{"compound": "Mn3WO6", "space_group": "R-3, No. 148", "method": "r2SCAN+U", "mean linear CTE at room temperature [ppm/°C]": 11.5, "mean αL (300–1000 K) [ppm/°C]": 12.7, "full-QHA average linear expansion coefficient α at room temperature [ppm/°C]": 12.3, "thermodynamic Gruneisen parameter (300 K)": 1.65, "isochoric temperature derivative of pressure at room temperature [MPa/K]": 4.6, "ZPE-induced relative change in equilibrium volume [% of volume]": 0.73}